Calculated properties

## rhombohedral Ag3Bi3MnSe8 (#166)
r²SCAN+rVV10 results
DOS at EF with SOC: 0.35 per eV per atom